LDA run on HfCo3B in Pm-3m finished: cell volume per atom = 11 Å3/atom
r²SCAN run on SrZnO2 in Pna21 (remark: signs depend on the cell's orientation) finished: piezoelectric constant e15 = -0.51 C/m2, piezoelectric constant e24 = -0.41 C/m2, piezoelectric constant e31 = -0.79 C/m2, piezoelectric constant e32 = -0.88 C/m2, piezoelectric constant e33 = 1.38 C/m2
r²SCAN+rVV10 run on ordered Hg0.5Zn0.5Te in Pmc2_1 finished: formation energy from the elements = -0.3 eV per atom
r²SCAN+rVV10 run on HfZrSe10 in Amm2, -2.4% biaxial strain in the (001) plane finished: cell volume per atom = 25 Å3/atom
r²SCAN with HSE06 band edges run on HfO2 in Pca21, interstitial Ar, in the growth that favours it most finished: formation energy at the VBM for charge state +4 = 3.48 eV, formation energy at the VBM for charge state +3 = 3.61 eV, formation energy at the VBM for charge state +2 = 4.50 eV, formation energy at the VBM for charge state +1 = 5.97 eV, formation energy at the VBM for charge state 0 = 7.22 eV, formation energy at the VBM for charge state -1 = 12.19 eV
r²SCAN run on RuAuZn2 in P4/mmm finished: intensity reflection coefficient at 450 nm = 53 %, intensity reflection coefficient at 550 nm = 54 %, intensity reflection coefficient at 633 nm = 59 %, intensity reflection coefficient at 650 nm = 58 %
PET-OMat-S+D3(BJ) (machine-learned potential) run on Cs2RbInI4 in P2/m finished: lowest zone-centre optic mode frequency (negative when imaginary) = 16.72 cm⁻¹
r²SCAN+rVV10 run on Cu2In2Te3S in C2 finished: largest longitudinal-mode acousto-optic figure of merit = 79.70 10⁻¹⁵ s³/kg, maximum Brillouin figure of merit n⁷p²/(ρv) = 2353.6 10⁻⁹ m² s/kg, pressure dependence of the mean index of refraction d⟨n⟩/dP = -30.41 10⁻³ per GPa, maximum stress-optic coefficient = 34.28 per TPa
r²SCAN+SOC run on Ti6InSn in P-6m2 finished: DOS near EF (about ±0.2 eV) = 0.819 states/eV per atom
r²SCAN+rVV10 run on NaPrTe2 in Fd-3m finished: isochoric specific heat capacity (298 K) = 0.233 J/(g K)
HSE run on arsenopyrite-type RhP2 in P21/c, Ge on P's site, site 4e at 0.34 0.62 0.13 finished: trap level Et − Ev (0/-1) = 0.00 eV, trap depth Ec − Et (0/-1) = 0.82 eV
WC run on Ta2O5 in C2/m, -1.5% biaxial strain in the (010) plane finished: hole effective mass (harmonic mean over directions) = 1.237 m0
HSE run on beta-Si3N4 in P6_3/m, nearest-neighbor Al_Si–V_N pair (remark: at or just beyond a band edge in HSE06) finished: trap level Et − Ev (-2/-3) = 6.14 eV, trap depth Ec − Et (-2/-3) = -0.37 eV
r²SCAN+rVV10 with HSE06 band edges run on BiSbTe3 in P2/m, Sb_i (remark: further charges may be stable) finished: trap level Et − Ev (+3/+1) = 0.51 eV, trap depth Ec − Et (+3/+1) = 0.13 eV
r²SCAN run on CuZnS2 in R3m finished: bulk elastic modulus = 83 GPa
r²SCAN run on Ca2MgIr3 in P6_3/mmc finished: absorption cross section per particle volume (C_abs/V) for a small sphere immersed in water, 400 to 700 nm = 15 μm²/μm³, absorption cross section per particle volume (C_abs/V) for a small sphere immersed in water, 700 to 1350 nm = 2.9 μm²/μm³
GGA-PBEsol run on Rb2HfFBr5 in I4mm finished: lowest zone-centre optic mode frequency (negative when imaginary) = -26.23 cm⁻¹, mean clamped-ion dielectric constant = 3.171, directionally averaged long-wavelength refractive index = 1.781, birefringence (ne − no) = -0.088
r²SCAN+rVV10 run on Cs3Ag2Br2Cl3 in I4/mmm finished: CBM effective mass = 0.36 m0
r²SCAN run on InGaP2(110)–Sr5Ge3 interface finished: interface energy = -0.20 J/m^2
r²SCAN run on LiOsF6 in R-3 finished: θCW = -11 K
r²SCAN+rVV10 run on P42/mnm SnO2(110) on P42/ncm AuBr(001) finished: work of separation W_sep = 0.281 J/m^2, shortest distance across the interface = 2.90 Å, interfacial dipole energy = 0.526 eV
r²SCAN with HSE06 band edges run on AuCu on GaN(0001) (remark: this method failed its lab check) finished: φBn = 1.05 eV, φBp = 2.10 eV
r²SCAN run on FeRuIrAl in F-43m finished: G-modulus = 135 GPa, Young's modulus = 342 GPa, Poisson's ratio (μ) = 0.27, ρ = 11.7 g/cm³, inverse volume compressibility = 246 GPa, universal anisotropy index A^U = 0.13
GGA-PBEsol run on HfTa2MoC4 in C2/m, (010) surface, 7.9 Å film finished: DOS near EF (about ±0.2 eV) = 0.502 states/eV per atom
r²SCAN run on MnFe(103) surface in P4/nmm finished: WF = 4.0 eV
r²SCAN run on AgCuHg2F8 in P-1 finished: net magnetization = 0.0 μB/atom
r²SCAN run on LaGaSn in P3m1 finished: formation energy from the elements = -0.8 eV per atom
r²SCAN+D3(BJ) run on ZrPt2Se3Te3 in P3m1 finished: ρ = 8.338 g/cm³, mean nearest-neighbour distance = 2.669 Å, cell parameter a = 3.850 Å, length of lattice vector c = 17.09 Å, average Zr-site bond length (6 nearest neighbors) = 2.879 Å
r²SCAN run on Na4PbSi2S6 in C2 finished: E_above_hull = 0.0 meV/atom, E_coh per atom = 3.77 eV per atom, ρ = 3.15 g/cm³, E_form (SOC) = -1.118 eV per atom
r²SCAN run on BiMgVO5 in P2_1/c, temp. 300 K finished: lattice thermal conductivity (κl) along [100] = 3.1 W m⁻¹ K⁻¹, lattice thermal conductivity κl in the b direction = 2.6 W m⁻¹ K⁻¹, phonon thermal conductivity parallel to c = 3.3 W m⁻¹ K⁻¹
r²SCAN run on Mg2Ag3Ga2 in Immm finished: intensity reflection coefficient at 450 nm = 72 %, intensity reflection coefficient at 550 nm = 71 %, intensity reflection coefficient at 633 nm = 75 %, intensity reflection coefficient at 650 nm = 76 %
r²SCAN+U and HSE06 run on MgCoF6 in P-31c finished: wavenumber ν̃ of the most intense IR line = 622 cm⁻¹, intensity of the strongest IR band = 548 km/mol, total IR intensity = 2451 km/mol, maximum polar-mode LO frequency ωLO = 716 cm⁻¹